Computed values

SrB$_5$O$_7$F$_3$ (Cmc2$_1$); r2SCAN; electron effective mass along b: 0.55 mₑ; electron effective mass along c: 0.65 mₑ; electron effective mass along a: 0.70 mₑ
Ti4FeNi3Pb3Bi (R3m); r2SCAN; net magnetization: 0.0 Bohr magnetons per atom